Computed values

compound, symmetry, theory, remark, result
InTaO, R-3m, r2SCAN, -, "cell volume V (hexagonal axes, 18 atoms) 350.6 Å³"
ordered SnS0.25Se1.75, C2, LDA, doubtful: it relaxed to a cell whose proportions differ from the given one's by over 8%, cell volume V 675.6 Å³; number of atoms in the cell 24
Ga4Al4TeSe3S4, P3m1, rev-vdW-DF2, -, cell volume V (16 atoms) 386.4 Å³
KLi3S2, R-3m, vdW-DF-C09, -, "cell volume V (hexagonal axes, 18 atoms) 333.9 Å³"
Ga2ZrSe4, R3m, HSE06, -, "conventional cell volume (hexagonal axes, Z = 3) 536.3 Å³"
ordered CdTe0.5Se0.5, R3m, r²SCAN+rVV10, -, volume of the conventional unit cell (hexagonal axes) 376.9 Å³; number of atoms in the cell 12; volume per atom 31.41 Å³
MgLa2ZrO6, R-3, SCAN, -, unit cell volume (hexagonal axes) 392.9 Å³; number of atoms in the cell 30
Ag6TaNbS8, P-4m2, r2SCAN, -, unit cell volume (16 atoms) 446.9 Å³; volume per atom 27.93 Å³